At the r²SCAN level, a niobium-on-hafnium substitution neighboring an aluminum-on-hafnium substitution in baddeleyite-type hafnium oxide shows a pair binding energy (Al_Hf× + Nb_Hf• -> (Al_Hf-Nb_Hf)•, energy cost of separating the pair) of 0.22 eV, a pair binding energy (Al_Hf′ + Nb_Hf• -> (Al_Hf-Nb_Hf)×, energy cost of separating the pair) of 0.42 eV, a pair binding energy (Al_Hf′ + Nb_Hf× -> (Al_Hf-Nb_Hf)′, energy cost of separating the pair) of 0.09 eV and a pair binding energy (Al_Hf′ + Nb_Hf′ -> (Al_Hf-Nb_Hf)′′, energy cost of separating the pair) of -0.09 eV.